Calculated properties

Formula, Space group, Method, Remark, Result
Li4V2F9, P-3c1, DFT (r2SCAN), -, unit cell volume (30 atoms) 300.6 Å³
La4AsTe7, P-4m2, DFT (r2SCAN), -, unit cell volume 376.6 Å³; number of formula units Z 1; volume per atom 31.38 Å³
ilmenite-type SnMnO3, -, SevenNet-l3i5 (machine-learned potential), not the ground state, unit cell volume (hexagonal axes) 377.2 Å³; number of formula units Z 6
InB3AsSb3, P3m1, vdW-DF-C09, -, unit cell volume (Z = 1) 167.0 Å³